Calculated properties

Fe₇O₁₀ in No. 8 by r2SCAN+U -> cell volume V (34 atoms) 371.6 Å³
delafossite CuYO₂ in No. 166 by HSE -> cell volume V (hexagonal axes) 183.9 Å³, number of formula units Z 3, volume per atom 15.32 Å³
Sn₂S₃Se in No. 156 by PBE+D3(BJ) -> cell volume V (12 atoms) 280.1 Å³
zincochromite (Cr₂ZnO₄) by rigid-ion Morse (force field) (remark: not the ground state) -> cell volume V 584.7 Å³, number of atoms in the cell 56
CdBeSe₂ in No. 8 by PET-OMat-S (machine-learned potential) -> cell volume V (16 atoms) 365.2 Å³
full-Heusler GaMnCo₂ by GGA-PBEsol -> cell volume V (Z = 4) 178.8 Å³, volume per atom 11.17 Å³
K2HgF2Cl2 in I4/mmm by vdW-DF2 -> cell volume V (Z = 2) 413.1 Å³, volume per atom 29.51 Å³
PbCl4 in I-42m by rVV10 -> cell volume V 296.8 Å³, number of formula units Z 2